First-principles data

Li₄Ga₂GeAs₂ (space group I4̄m2); HSE06; theoretical bandgap energy 0.65 eV